Computed values

Q: What does r2SCAN+rVV10 give for C9H12CuN4O6 in P-1?
A: The distance between the nearest oxygen and hydrogen atoms is 0.97 angstrom, the distance between the nearest carbon and hydrogen atoms is 1.08 angstrom, the distance between the nearest carbon and oxygen atoms is 1.23 angstrom, the distance between the nearest carbon and nitrogen atoms is 1.32 angstrom and the distance between the nearest copper and nitrogen atoms is 1.97 angstrom.